Calculated properties

Crystal & Space group & Theory & Volume of the unit cell [Å³] & Number of formula units Z \\
\hline
Y$_6$ScZn$_2$ & C2/m & r2SCAN & 493.6 & 2 \\